We ran hybrid DFT (HSE06) on substitutional Cl on the S site in NdSF in P4/nmm (remark: further charges may be stable; 4f levels left out) and found that its (0/+) defect level above the top of the valence band is 2.13 eV and its (0/+) defect level below the bottom of the conduction band is 0.02 eV.

When a Sc self-interstitial in ScPSe3S in P-1 is calculated with hybrid DFT (HSE06) (remark: further charges may be stable), the (+/3+) defect level above the top of the valence band is 0.85 eV and the (+/3+) defect level below the bottom of the conduction band is 1.15 eV.

We ran DFT (r2SCAN) on Al2PdBaO5 in C2 and found that its D_calc is 4.78 g cm⁻³, its decomposition energy (negative if stable) is 86 meV/atom and its E_coh per atom is 5.69 eV/atom.

We ran r2SCAN+rVV10 on In2YbSe4 in Cccm and found that its first-neighbor distance r(In–Se) is 2.57 Å and its first-neighbor distance r(Yb–Se) is 3.08 Å.

We ran DFT (r2SCAN) on F on O's site next to Hf on Y's site in cubic Y2O3 in Ia-3 and found that its metastable (+/2+) defect level above the top of the valence band is 3.94 eV and its metastable (0/+) defect level above the top of the valence band is 3.86 eV.

When the (010) surface of NbVC in C2/m (7.5 Å film) is calculated with hybrid DFT (HSE06) (remark: doubtful: it includes the strain energy of another functional's geometry), the surface energy γ is 3.20 J/m2.

When Co2Si3P in P-4m2 is calculated with DFT (r2SCAN), the 450 nm reflectance is 38 %, the 550 nm reflectance is 35 %, the 633 nm reflectance is 32 % and the 650 nm reflectance is 31 %.

We ran r2SCAN+rVV10 on Bi2CaSr2 in Ibam and found that its b-axis hole mass mh,b is 0.40 m0, its effective mass of holes in the c direction is 0.47 m0 and its hole eff. mass (a direction) is 6.3 m0.

We ran DFT (r2SCAN) on Sc2MnFe2 in Pmmn and found that its scandium electric field gradient (Vzz) is -2.97 ×10²¹ V/m², its asymmetry parameter of the electric field gradient at Sc is 0.22, its Sc NQCC (absolute value) is 15.8 MHz, its frequency of the uppermost Sc NQR line is 3.36 MHz, its manganese electric field gradient (Vzz) is 4.39 ×10²¹ V/m² and its asymmetry parameter of the electric field gradient at Mn is 0.52.

We ran DFT (r2SCAN) on Sc6Te2S in C2/m and found that its elastic stiffness C46 is -9.4 GPa.

When W5Si2 in P4/nmm is calculated with DFT (r2SCAN), the D_calc is 15.60 g cm⁻³, the decomposition energy (negative if stable) is 5 meV/atom and the density of states at the Fermi level is 0.31 per eV per atom.

When AlSrH5 in Pbcm is calculated with DFT (r2SCAN), the electron effective mass along [010] is 0.32 m0, the electron mass parallel to the a-axis is 1.0 m0 and the effective electron mass in the c direction is 1.5 m0.

When Fe2PbTlI8 in P1 is calculated with r2SCAN+U+rVV10, the largest sphere-integrated spin magnetisation is 3.81 μB.

We ran DFT (r2SCAN) on a (011)-oriented B19 PtMo surface and found that its work function is 4.80 eV.

We ran PET-MAD-S 1.6 (machine-learned potential) on Zn3Se2S in Cmc21 and found that its average κL at 300 K is 14.64 W/(m K) and its average κL at 300 K (isotopically pure) is 15.35 W/(m K).

We ran hybrid DFT (HSE06) on a (10-10)-oriented GaNi2Y surface in P63/mmc (10.6 Å film) and found that its work function is 3.46 eV.

When Al2Co5Ca3Si5 in Imm2 is calculated with DFT (r2SCAN), the enthalpy of formation is -0.38 eV/atom.

When SnPb7S8 in Fm-3m is calculated with DFT (r2SCAN) (remark: doubtful: the gap is so narrow that the bands may be inverted), the me* is 0.14 m0.

We ran DFT (r2SCAN) on Ru5V2SiB2 in P4/mbm and found that its magnetization M is 0.09 μ_B/atom.

We ran DFT (r2SCAN) on Fr2TlYF6 in Fm-3m and found that its energy above the convex hull is 0.0 meV/atom, its D_calc is 6.21 g cm⁻³ and its formation energy with SOC is -3.304 eV/atom.

We ran r2SCAN+rVV10 on Fm-3m MgO(100) on F-43m SiC(110) and found that its separation work is 1.85 J/m2, its shortest interatomic distance across the interface is 1.74 Å and its dipole-induced potential shift at the interface is -2.40 eV.

When SnSc4GeN2 in P-6m2 is calculated with DFT (r2SCAN), the elastic stiffness C11 is 235 GPa, the elastic stiffness C12 is 67.1 GPa, the elastic stiffness C13 is 66.1 GPa, the elastic stiffness C33 is 246 GPa and the elastic stiffness C44 is 82.6 GPa.

When BeCd4Te5 in Imm2 is calculated with r2SCAN+rVV10, the D_calc is 5.72 g cm⁻³, the decomposition energy (negative if stable) is 25 meV/atom and the E_coh per atom is 2.65 eV/atom.

We ran r2SCAN+U on Co4Ni3YO12 in Im-3 and found that its magnetization M is 0.05 μ_B/atom.